{"compound": "AgCuZnSnSe4", "space_group": "#82", "system": "V_Se defect, growth conditions giving the lowest defect formation energy", "method": "r2SCAN+rVV10 with HSE06 band edges", "remark": "further charges may be stable", "defect formation energy at mid-gap [eV]": 1.56}
{"compound": "BaIn2", "space_group": "Imma", "system": "-1.5% biaxial strain in the (001) plane", "method": "DFT-r2SCAN", "lowest q = 0 optical phonon frequency ν_opt (minus sign if imaginary) [1/cm]": 62.06}
{"compound": "SrYAgSe2S", "space_group": "#63", "system": "holes", "method": "r2SCAN + spin-orbit coupling", "thermopower S with 1e+18 carriers/cm³ at 900 K [uV/K]": 680, "thermopower S with 1e+19 carriers/cm³ at 900 K [uV/K]": 482, "thermopower S with 1e+20 carriers/cm³ at 900 K [uV/K]": 291, "thermopower S with 1e+21 carriers/cm³ at 900 K [uV/K]": 135}
{"compound": "GdNiSb2", "space_group": "#129", "method": "DFT-r2SCAN", "Ni NQCC (absolute value) [MHz]": 4.23, "Ni NQR frequency ν_NQR (highest line) [MHz]": 2.12}